{"compound": "WS2(0001)/tetragonal BaTiO3(100) interface", "method": "r2SCAN+rVV10 with HSE06 band edges", "valence-band offset (film minus the substrate) [eV]": 1.61, "conduction-band offset (film minus the substrate) [eV]": -0.17}
{"compound": "SrO(100)/t-HfO2(001) interface, fit 2", "method": "r2SCAN+rVV10 with HSE06 band edges", "valence-band offset (film minus the substrate) [eV]": 2.65, "conduction-band offset (film minus the substrate) [eV]": 1.12}
{"compound": "InAs(110)/BaCeO3(001) interface", "method": "r2SCAN+rVV10 with HSE06 band edges", "valence-band offset (film minus the substrate) [eV]": 2.34, "conduction-band offset (film minus the substrate) [eV]": -1.27}
{"compound": "BaTiSi3O9(0001)/rhombohedral MoS2(0001) interface", "method": "r2SCAN+rVV10 with HSE06 band edges", "valence-band offset (film minus the substrate) [eV]": -2.28, "conduction-band offset (film minus the substrate) [eV]": 1.37}
{"compound": "SnO2(100)/GaPO4(0001) interface, fit 2", "method": "r2SCAN+rVV10 with HSE06 band edges", "valence-band offset (film minus the substrate) [eV]": 0.874, "conduction-band offset (film minus the substrate) [eV]": -2.99}
{"compound": "P42/mnm NiF2(100) on R-3m KLuS2(10-11)", "method": "r2SCAN+rVV10 with HSE06 band edges", "valence-band offset (film minus the substrate) [eV]": -2.86, "conduction-band offset (film minus the substrate) [eV]": -0.16}
{"compound": "orthorhombic CaSnO3(010)/GaP(100) interface, fit 2", "method": "r2SCAN+rVV10 with HSE06 band edges", "valence-band offset (film minus the substrate) [eV]": -2.33, "conduction-band offset (film minus the substrate) [eV]": -0.335}
{"compound": "C2/c Ba2ZnO3(001) on C2/m Al2O3(100)", "method": "r2SCAN+rVV10 with HSE06 band edges", "valence-band offset (film minus the substrate) [eV]": 0.857, "conduction-band offset (film minus the substrate) [eV]": -1.31}
{"compound": "CuBS2(110)/monoclinic Al2O3(100) interface", "method": "r2SCAN+rVV10 with HSE06 band edges", "valence-band offset (film minus the substrate) [eV]": 1.58, "conduction-band offset (film minus the substrate) [eV]": -2.32}
{"compound": "trigonal La2O3(0001)/MgWO4(010) interface", "method": "r2SCAN+rVV10 with HSE06 band edges", "valence-band offset (film minus the substrate) [eV]": 1.73, "conduction-band offset (film minus the substrate) [eV]": 2.19}
{"compound": "I4/mmm Sr4P2O(001) on Pnma SrY2O4(001)", "method": "r2SCAN+rVV10 with HSE06 band edges", "valence-band offset (film minus the substrate) [eV]": 2.66, "conduction-band offset (film minus the substrate) [eV]": -0.74}
{"compound": "LuTaO4(010)/BaWO4(101) interface", "method": "r2SCAN+rVV10 with HSE06 band edges", "valence-band offset (film minus the substrate) [eV]": -0.17, "conduction-band offset (film minus the substrate) [eV]": -0.68}
{"compound": "Ge2Sb2Te5(0001)/BaB2O4(11-20) interface", "method": "r2SCAN+rVV10 with HSE06 band edges", "valence-band offset (film minus the substrate) [eV]": 2.64, "conduction-band offset (film minus the substrate) [eV]": -3.75}
{"compound": "GaAs(110)/AlGaAs2(100) [zincblende (110)] interface, fit 3", "method": "HSE06", "remark": "this method missed its lab check", "valence-band offset (film minus the substrate) [eV]": 0.24, "conduction-band offset (film minus the substrate) [eV]": -0.18, "experiment": "the interface of GaAs with Ga0.5Al0.5As: valence band offset = 210 meV (GaAs's edge is the higher, deduced from modulation-doped p-channel heterojunction)"}
{"compound": "InGaSb2(001) [zincblende (100)]/AlSb(100) interface, fit 2", "method": "r2SCAN+rVV10", "remark": "not checked against measurements", "valence-band offset (film minus the substrate) [eV]": 0.53, "conduction-band offset (film minus the substrate) [eV]": -0.87}
{"compound": "PbS(100)/CaPdF6(11-20) interface", "method": "r2SCAN+rVV10 with HSE06 band edges", "valence-band offset (film minus the substrate) [eV]": 3.92}
{"compound": "C2/m Ga2O3(100) on P-4m2 AlInP2(100) [zincblende (110)]", "method": "r2SCAN+rVV10 with HSE06 band edges", "valence-band offset (film minus the substrate) [eV]": -2.87, "conduction-band offset (film minus the substrate) [eV]": -0.889}
{"compound": "SrHBr(001)/WSe2(0001) interface", "method": "r2SCAN+rVV10 with HSE06 band edges", "valence-band offset (film minus the substrate) [eV]": -1.99, "conduction-band offset (film minus the substrate) [eV]": 1.37}
{"compound": "CuGaTe2(110)/InAs(110) interface", "method": "HSE06", "valence-band offset (film minus the substrate) [eV]": 0.31}
{"compound": "Cu3TaSe4(110)/LiO(11-20) interface", "method": "r2SCAN+rVV10 with HSE06 band edges", "valence-band offset (film minus the substrate) [eV]": 1.44, "conduction-band offset (film minus the substrate) [eV]": -0.525}
{"compound": "TbAsO4(100)/HfS2(0001) interface", "method": "r2SCAN+rVV10 with HSE06 band edges", "remark": "4f levels left out", "valence-band offset (film minus the substrate) [eV]": -1.98, "conduction-band offset (film minus the substrate) [eV]": 2.18}
{"compound": "Si3Ge(112) [diamond structure (110)]/BeTe(110) interface", "method": "r2SCAN+rVV10", "remark": "not checked against measurements", "valence-band offset (film minus the substrate) [eV]": 0.46, "conduction-band offset (film minus the substrate) [eV]": -1.11}
{"compound": "R-3m CdCN2(01-12) on I4/mmm BaO2(001)", "method": "r2SCAN+rVV10 with HSE06 band edges", "valence-band offset (film minus the substrate) [eV]": 0.338, "conduction-band offset (film minus the substrate) [eV]": 0.0787}
{"compound": "ScAuSn(110)/SnTe(110) interface", "method": "r2SCAN+rVV10 with HSE06 band edges", "valence-band offset (film minus the substrate) [eV]": 0.214, "conduction-band offset (film minus the substrate) [eV]": 0.115}
{"compound": "Fm-3m Ar(110) on Pnma GdAlO3(100)", "method": "r2SCAN+rVV10 with HSE06 band edges", "remark": "4f levels left out", "valence-band offset (film minus the substrate) [eV]": -3.64, "conduction-band offset (film minus the substrate) [eV]": -0.06}
{"compound": "HfS2(0001)/Bi2Te2S(0001) interface", "method": "r2SCAN+rVV10 with HSE06 band edges", "valence-band offset (film minus the substrate) [eV]": -1.45}
{"compound": "KBiS2(10-14)/InP(100) interface, fit 2", "method": "r2SCAN+rVV10 with HSE06 band edges", "valence-band offset (film minus the substrate) [eV]": -1.23, "conduction-band offset (film minus the substrate) [eV]": -0.921}
{"compound": "cubic GeTe(110)/t-HfO2(100) interface", "method": "r2SCAN+rVV10 with HSE06 band edges", "valence-band offset (film minus the substrate) [eV]": 4.03, "conduction-band offset (film minus the substrate) [eV]": -1.99}
{"compound": "F-43m ZnS(100) on Fm-3m BaSe(100)", "method": "r2SCAN+rVV10 with HSE06 band edges", "valence-band offset (film minus the substrate) [eV]": 0.13, "conduction-band offset (film minus the substrate) [eV]": 0.86}
{"compound": "R-3m RbLaSe2(11-20) on P63/mmc MoTe2(0001)", "method": "r2SCAN+rVV10 with HSE06 band edges", "valence-band offset (film minus the substrate) [eV]": -0.135, "conduction-band offset (film minus the substrate) [eV]": 1.53}
{"compound": "TiO2(110) (P4_2/mnm)/hexagonal CdS(11-20) interface", "method": "r2SCAN+rVV10 with HSE06 band edges", "valence-band offset (film minus the substrate) [eV]": -1.94, "conduction-band offset (film minus the substrate) [eV]": -0.760}
{"compound": "Bi2GeO5(110)/CdSiAs2(110) interface", "method": "r2SCAN+rVV10 with HSE06 band edges", "valence-band offset (film minus the substrate) [eV]": -2.53, "conduction-band offset (film minus the substrate) [eV]": -0.449}